Simulation summary

crystal, space group, functional, remark, result
HfSiSe (hafnium silicon selenide), "P4/nmm, tetragonal", r2SCAN meta-GGA, -, unit cell volume (Z = 2) 108.5 Å³
TiV2Se4, "C2/m, monoclinic", r2SCAN meta-GGA, -, unit cell volume (Z = 2) 277.6 Å³
cubic spinel zinc thioindate, -, r2SCAN+rVV10, -, volume of the unit cell 1191 Å³; number of atoms in the cell 56; volume per atom 21.26 Å³
L10-ordered MnGa, -, DFT (PBE), -, conventional cell volume (Z = 1) 26.98 Å³
cristobalite-type boron orthophosphate, -, PBE+D3, -, volume of the conventional unit cell 127.1 Å³; number of atoms in the cell 12
Cu2Sn2As3Sb, "C2, monoclinic", DFT-LDA, -, cell volume 392.6 Å³; number of atoms in the cell 16; volume per atom 24.54 Å³
CaLa4Y4, "P-1, triclinic", r2SCAN meta-GGA, -, conventional cell volume 658.1 Å³; number of formula units Z 2
In2GaPAs2, "Cm, monoclinic", SevenNet-l3i5 (machine-learned potential), -, conventional cell volume (12 atoms) 318.6 Å³
LiLu2NbO6, P-1, HSE06 hybrid DFT, -, volume of the conventional unit cell 246.2 Å³; number of formula units Z 2
open-framework elemental silicon (Si24), -, DFT (PBEsol), -, unit cell volume (24 atoms) 517.6 Å³; volume per atom 21.57 Å³
MnN, Fm-3m, DFT (PBEsol), not the ground state, unit cell volume (Z = 4) 66.04 Å³
K3Cu2PuCl9, C2/m, r2SCAN+U+rVV10, -, volume of the conventional unit cell (30 atoms) 775.2 Å³
Li5TaO5, C2/m, DFT (PBE), -, unit-cell volume 218.5 Å³; number of formula units Z 2
Y2W2S9, "P-1, triclinic", DFT (PBEsol), -, cell volume V (Z = 2) 550.2 Å³; volume per atom 21.16 Å³
IO2F (iodine dioxide fluoride), "Cc, monoclinic", r2SCAN meta-GGA, -, unit cell volume (Z = 4) 273.0 Å³; volume per atom 17.06 Å³
MgPtGa3, "I4mm, tetragonal", MACE-MPA-0 (machine-learned potential), -, unit-cell volume 181.9 Å³; number of formula units Z 2
Hf2CAs, "P63/mmc, hexagonal", BEEF-vdW, -, unit cell volume (Z = 2) 127.7 Å³
ZnGeS2, "P63mc, hexagonal", r2SCAN meta-GGA, -, volume of the unit cell (Z = 2) 165.4 Å³
AlB2N3, "Fmm2, orthorhombic", r2SCAN+rVV10, -, cell volume 240.8 Å³; number of formula units Z 4
Co3Pt, "I4/mmm, tetragonal", DFT (PBEsol), -, volume of the unit cell 187.8 Å³; number of formula units Z 4
Sn2CSi, R3m, SevenNet-0 (machine-learned potential), -, unit-cell volume (hexagonal axes) 251.5 Å³; number of formula units Z 3
TiVRhGa, "F-43m, cubic", DFT (PBEsol), -, unit cell volume 225.6 Å³; number of formula units Z 4
GaAl5P6, Pmm2, DFT (PBE), -, cell volume (12 atoms) 250.4 Å³; volume per atom 20.86 Å³
trigonal tellurium, -, DFT (PBE), -, unit-cell volume (3 atoms) 105.0 Å³; volume per atom 35.00 Å³